Ca3Cr2O7 (Cmc21), bands: r2scan, kelvin: 600 by r2SCAN+DMFT on the frontier bands at 600 K, paramagnetic -> paramagnetic bandgap E_g from DMFT in the frontier-band subspace 1.2 eV, persistent on-site moment m_loc with the frontier bands treated in DMFT 2 μ_B